{"formula": "Pb2Bi2Se5", "sg": "P-3m1", "xc": "r2SCAN+rVV10", "unit cell volume [Å³]": 260.6, "number of atoms in the cell": 9}
{"formula": "4H-Ge", "sg": "P6_3/mmc", "xc": "PBEsol", "unit cell volume [Å³]": 183.7, "number of atoms in the cell": 8}